Calculated properties

| formula | symmetry | case | method | result |
|---|---|---|---|---|
| TaNbGaC | Pm | 1 + 1 superlattice | vdW-DF3-opt1 | density of states within about 0.4 eV of the Fermi energy 0.344 states/eV per atom |
| Zn₂TiO₄ (zinc orthotitanate) | P4₃22, tetragonal | zinc-on-titanium antisite defect | r2SCAN with HSE06 band edges | unpaired electron number in the q = +1 state 1; unpaired electron number in the q = 0 state 2; unpaired electron number in the q = -1 state 1; unpaired electron number in the q = -2 state 0.00 |